Simulation summary

AcI (Fm-3m); r2SCAN; conventional cell volume (Z = 4): 300.2 Å³; volume per atom: 37.52 Å³
orthorhombic VCoNiS4 (Imma, No. 74); r2SCAN; cell volume V: 432.3 Å³; number of atoms in the cell: 28; volume per atom: 15.44 Å³
triclinic BiPd8Sb2 (P-1, No. 2); r2SCAN; conventional cell volume: 191.1 Å³; number of formula units Z: 1; volume per atom: 17.37 Å³
monoclinic HfZnLaAs3 (P21/m, No. 11); r2SCAN; cell volume V (12 atoms): 276.4 Å³
tetragonal ZrSiO4 (zirconium silicate) (I41/amd, No. 141); PBEsol; unit cell volume: 261.6 Å³; number of formula units Z: 4
trigonal Zn5MnO6 (P3m1, No. 156); rigid-ion Morse (force field); volume of the conventional unit cell (Z = 1): 143.6 Å³
orthorhombic CrZrB2 (Amm2, No. 38); r2SCAN; conventional cell volume: 86.72 Å³; number of formula units Z: 2
trigonal Sn2PdAu (P-31m, No. 162); rSCAN; unit cell volume: 255.5 Å³; number of formula units Z: 3; volume per atom: 21.29 Å³